Calculated properties

PdTe4 (palladium telluride) (Pmna) by r2SCAN+rVV10 → C11 86.3 GPa, C12 26.4 GPa, C22 44.5 GPa, C23 28.6 GPa
Mg14ZnCoO16 (magnesium zinc cobalt oxide) (Pmmm) by r2SCAN+U → C11 307 GPa, C12 101 GPa, C13 102 GPa, C22 306 GPa, C23 103 GPa, C33 305 GPa
C14H6K2O18Tb2 (P-1) by r2SCAN+rVV10 → C45 -2.0 GPa, C46 6.7 GPa, C56 3.6 GPa
TiW4B6 (titanium tungsten boride) (Cmmm) by DFT-r2SCAN → C11 611 GPa, C12 217 GPa, C13 189 GPa, C22 586 GPa, C23 241 GPa, C33 549 GPa
AlCuGeSe4 (I-4) by DFT-r2SCAN → C16 0.1 GPa
Ba3MgO9TiW (P63mc) by DFT-r2SCAN → C11 216 GPa, C12 79.2 GPa, C13 60.3 GPa, C33 244 GPa, C44 51.3 GPa
AgC2K2O6 (C2/m) by DFT-r2SCAN → C46 -0.4 GPa
Y3Ni2Ge4 (yttrium nickel germanide) (C2/m) by DFT-r2SCAN → C11 158 GPa, C12 71.7 GPa, C13 57.8 GPa, C22 189 GPa, C23 77.4 GPa, C33 166 GPa
Y2Mg2Ru intermetallic (I4/mmm) by DFT-r2SCAN → C11 127 GPa, C12 26.7 GPa, C13 41.5 GPa, C33 55.5 GPa, C44 41.1 GPa, C66 25.1 GPa
DyOs2 intermetallic (P63/mmc) by DFT-r2SCAN → C11 297 GPa, C12 213 GPa, C13 191 GPa, C33 277 GPa, C44 55.6 GPa
Sc2CuSe (scandium copper selenide) (Cmcm) by DFT-r2SCAN → C44 52.4 GPa, C55 79.8 GPa, C66 37.3 GPa
O25P6Si5 (R-3) by DFT-r2SCAN → C15 6.4 GPa
MgNiGa2 intermetallic (Cmcm) by DFT-r2SCAN → C44 44.7 GPa, C55 62.2 GPa, C66 45.7 GPa
BiInO3 (bismuth indium oxide) (R3c) by DFT-r2SCAN → C11 171 GPa, C12 108 GPa, C13 41.2 GPa, C33 115 GPa, C44 32.6 GPa, C14 17.0 GPa
Mn3B (manganese boride) (I-4) by DFT-r2SCAN → C16 23.4 GPa
AgNi2F6 (silver nickel fluoride) (P-1) by r2SCAN+U → C45 0.8 GPa, C46 -0.6 GPa, C56 0.5 GPa
BaGeO6Te (P312) by DFT-r2SCAN → C11 233 GPa, C12 99.8 GPa, C13 54.1 GPa, C33 133 GPa, C44 38.4 GPa, C15 -18.7 GPa
La4Pd10In21 intermetallic (C2/m) by DFT-r2SCAN → C11 137 GPa, C12 54.1 GPa, C13 54.7 GPa, C22 143 GPa, C23 80.4 GPa, C33 131 GPa
IrPSe (Pca21) by DFT-r2SCAN → C44 98.9 GPa, C55 103 GPa, C66 101 GPa
CuMg2Co3O8 (R3m) by r2SCAN+U → C11 335 GPa, C12 143 GPa, C13 119 GPa, C33 313 GPa, C44 43.9 GPa, C14 21.8 GPa
LaHf2Ir2 intermetallic (I4/mmm) by DFT-r2SCAN → C11 189 GPa, C12 118 GPa, C13 110 GPa, C33 185 GPa, C44 22.4 GPa, C66 48.0 GPa
LiPd2Tl (I4/mmm) by DFT-r2SCAN → C11 134 GPa, C12 89.3 GPa, C13 93.0 GPa, C33 138 GPa, C44 51.0 GPa, C66 55.1 GPa
Y2InSn intermetallic (P21/m) by DFT-r2SCAN → C44 64.1 GPa, C55 39.2 GPa, C66 32.1 GPa, C15 -14.0 GPa, C25 7.6 GPa, C35 1.7 GPa
GeSnTe2 (Pm) by r2SCAN+rVV10 → C11 56.4 GPa, C12 40.0 GPa, C13 3.4 GPa, C22 84.9 GPa, C23 1.1 GPa, C33 102 GPa